Computed values

## Fe2Ga2S5 (P6_3/mmc, hexagonal)
r²SCAN+rVV10 results
unit-cell volume: 340.2 Å³
number of atoms in the cell: 18
volume per atom: 18.90 Å³

## LaMnFeSi2 (I-4m2)
PBEsol results
unit-cell volume (Z = 2): 161.8 Å³
volume per atom: 16.18 Å³

## Ti3Ir (P4/mmm, tetragonal)
LDA results
unit-cell volume: 58.91 Å³
number of atoms in the cell: 4

## Zr2FeN (P21/m)
r²SCAN results
unit-cell volume (8 atoms): 121.3 Å³
volume per atom: 15.16 Å³

## Nb4Ru3Al (P4/mmm, tetragonal)
HSE06 results
unit-cell volume (8 atoms): 128.4 Å³

## Ba2ZrPbO6 (P4/mmm, tetragonal)
PW91 results
unit-cell volume: 158.5 Å³
number of formula units Z: 1
volume per atom: 15.85 Å³

## ordered AuTe0.5S0.5 (Cm, monoclinic)
r²SCAN+D4 results
unit-cell volume: 197.8 Å³
number of atoms in the cell: 8

## WGe2 (P6_222, hexagonal)
PET-OMAD-S (machine-learned potential) results
unit-cell volume (9 atoms): 134.0 Å³

## stishovite (SiO2)
SevenNet-0 (machine-learned potential) results
unit-cell volume (Z = 2): 48.20 Å³

## WNi3Cu2 (P4/mmm, tetragonal)
r²SCAN results
unit-cell volume (6 atoms): 69.91 Å³
volume per atom: 11.65 Å³

## Ti2NbAl5 (Pmmm, orthorhombic)
PBEsol results
unit-cell volume (8 atoms): 126.2 Å³

## CdIn2GeSb4 (I-42m)
r²SCAN results
unit-cell volume: 534.6 Å³
number of atoms in the cell: 16

## Mg4SnSe5 (Immm, orthorhombic)
PBEsol results
unit-cell volume (Z = 2): 434.1 Å³

## SrAu2SnSe4 (I222, orthorhombic)
HSE06+D3 results
unit-cell volume: 423.0 Å³
number of formula units Z: 2

## CaYTe2 (P6_3/mmc, hexagonal)
r²SCAN+rVV10 results
unit-cell volume: 242.5 Å³
number of atoms in the cell: 8

## IrZn2Ge (P6_3/mmc, hexagonal)
MACE-MPA-0 (machine-learned potential) results
unit-cell volume: 126.4 Å³
number of formula units Z: 2
volume per atom: 15.80 Å³

## Ba4Nb2WO12 (R-3m)
r²SCANh results
unit-cell volume (hexagonal axes, Z = 3): 817.4 Å³

## Pt3NiSi4 (Cmc2_1, orthorhombic)
PBE results
unit-cell volume (32 atoms): 471.7 Å³

## CaIn2BaCl6 (R3, rhombohedral)
r²SCAN results
unit-cell volume (hexagonal axes, 30 atoms): 1011 Å³

## Zr3Ti3Ge2Si (P-62m, hexagonal)
rMS-RPBEl results
unit-cell volume: 162.1 Å³
number of atoms in the cell: 9

## Cs4SnTe2S2 (Cmm2, orthorhombic)
PBEsol results
unit-cell volume: 772.2 Å³
number of atoms in the cell: 18
volume per atom: 42.90 Å³

## BaHOI (P6_3mc, hexagonal)
r²SCAN results
unit-cell volume: 211.8 Å³
number of formula units Z: 2

## Nb2VW (Fm-3m, cubic)
LDA results
unit-cell volume: 251.8 Å³
number of atoms in the cell: 16

## Hf3SnO8 (P-1, triclinic)
MACE-MPA-0 (machine-learned potential) results
unit-cell volume (24 atoms): 340.8 Å³

## KCu4Se3 (P4/mmm, tetragonal)
r²SCAN+rVV10 results
unit-cell volume (8 atoms): 151.8 Å³

## SnPtSSe3 (Pm, monoclinic)
r²SCAN+rVV10 results
unit-cell volume (Z = 1): 137.6 Å³

## Ba2HfZrSe6 (P-3m1, trigonal)
SevenNet-l3i5 (machine-learned potential) results
unit-cell volume: 293.0 Å³
number of formula units Z: 1
volume per atom: 29.30 Å³

## BeCdGeO4 (I-4, tetragonal)
LDA results
unit-cell volume: 164.8 Å³
number of atoms in the cell: 14

## Ru16GaSi15 (Fm-3m, cubic)
r²SCAN results
unit-cell volume: 1588 Å³
number of formula units Z: 4
volume per atom: 12.41 Å³

## Li3Al2 (R-3m, rhombohedral)
MACE-MPA-0 (machine-learned potential) results
unit-cell volume (hexagonal axes, Z = 3): 238.8 Å³
volume per atom: 15.92 Å³

## AgCu2PS4 (Pmn21)
LDA results
unit-cell volume (16 atoms): 281.9 Å³

## Sc2OsIr (Fm-3m, cubic)
r²SCAN results
unit-cell volume: 263.2 Å³
number of atoms in the cell: 16